Calculated properties

Tellurium at the gallium position (Te_Ga) in Ga0.4O0.6 glass (mean over sites) was studied in DFT-HSE06 (remark: this method missed its lab check; a learned potential made the glass; often inside a band), where its vertical charge transition level above the VBM, charge +1 to +2 equals -0.06 eV and its E_C − E_t, vertical transition +1 → +2 equals 3.79 eV.

Within DFT-HSE06, cadmium at the zinc position (Cd_Zn) in In0.1429Ga0.1429Zn0.1429O0.5714 glass (mean over sites) (remark: this method missed its lab check; a learned potential made the glass; only 1 of 6 sites gave a value) is found to have a vertical charge transition level above the VBM, charge 0 to +1 of -0.23 eV and an E_C − E_t, vertical transition 0 → +1 of 2.73 eV.

Within DFT-HSE06, platinum at the aluminum position (Pt_Al) in Al0.4O0.6 glass (mean over sites) (remark: this method missed its lab check; a learned potential made the glass) is found to have a vertical charge transition level above the VBM, charge +1 to 0 of 3.78 eV, an E_C − E_t, vertical transition +1 → 0 of 1.69 eV, a vertical charge transition level above the VBM, charge 0 to +1 of 0.11 eV, an E_C − E_t, vertical transition 0 → +1 of 5.36 eV, a vertical charge transition level above the VBM, charge 0 to -1 of 4.11 eV and an E_C − E_t, vertical transition 0 → -1 of 1.35 eV.

Titanium at the lanthanum position (Ti_La) in La0.4O0.6 glass (mean over sites) was studied in DFT-HSE06 (remark: this method missed its lab check; a learned potential made the glass; only 1 of 6 sites gave a value), where its vertical charge transition level above the VBM, charge 0 to -1 equals 4.61 eV and its E_C − E_t, vertical transition 0 → -1 equals 0.09 eV.

Interstitial chlorine (Cl_i) in Sr0.2Ti0.2O0.6 glass (mean over sites) was studied in DFT-HSE06 (remark: this method missed its lab check; a learned potential made the glass; only 2 of 6 sites gave a value), where its vertical charge transition level above the VBM, charge 0 to +1 equals -0.35 eV and its E_C − E_t, vertical transition 0 → +1 equals 5.17 eV.

Within DFT-HSE06, phosphorus at the oxygen position (P_O) in Ta0.2857O0.7143 glass (mean over sites) (remark: this method missed its lab check; a learned potential made the glass) is found to have a vertical charge transition level above the VBM, charge 0 to +1 of 1.72 eV, an E_C − E_t, vertical transition 0 → +1 of 3.16 eV, a vertical charge transition level above the VBM, charge 0 to -1 of 4.25 eV, an E_C − E_t, vertical transition 0 → -1 of 0.64 eV, a vertical charge transition level above the VBM, charge -1 to 0 of 2.17 eV and an E_C − E_t, vertical transition -1 → 0 of 2.72 eV.

Interstitial carbon (C_i) in Si0.3636N0.1818O0.4545 glass (mean over sites) was studied in DFT-HSE06 (remark: this method missed its lab check in oxides; a learned potential made the glass; HSE06 spreads holes too much in silica; often inside a band), where its vertical charge transition level above the VBM, charge +1 to +2 equals -0.36 eV, its E_C − E_t, vertical transition +1 → +2 equals 5.94 eV, its vertical charge transition level above the VBM, charge -1 to -2 equals 6.19 eV and its E_C − E_t, vertical transition -1 → -2 equals -0.65 eV.

Interstitial silver (Ag_i) in Y0.4O0.6 glass (mean over sites) was studied in DFT-HSE06 (remark: this method missed its lab check; a learned potential made the glass), where its vertical charge transition level above the VBM, charge +3 to +2 equals 2.85 eV, its E_C − E_t, vertical transition +3 → +2 equals 2.31 eV, its vertical charge transition level above the VBM, charge +2 to +1 equals 2.60 eV, its E_C − E_t, vertical transition +2 → +1 equals 2.55 eV, its vertical charge transition level above the VBM, charge 0 to +1 equals 2.26 eV and its E_C − E_t, vertical transition 0 → +1 equals 2.89 eV.

Germanium at the tellurium position (Ge_Te) in Te0.3333O0.6667 glass (mean over sites) was studied in DFT-HSE06 (remark: this method missed its lab check; a learned potential made the glass; only 2 of 6 sites gave a value), where its vertical charge transition level above the VBM, charge -1 to 0 equals 0.30 eV, its E_C − E_t, vertical transition -1 → 0 equals 3.59 eV, its vertical charge transition level above the VBM, charge -1 to -2 equals 3.30 eV, its E_C − E_t, vertical transition -1 → -2 equals 0.59 eV, its vertical charge transition level above the VBM, charge -2 to -1 equals 0.21 eV and its E_C − E_t, vertical transition -2 → -1 equals 3.67 eV.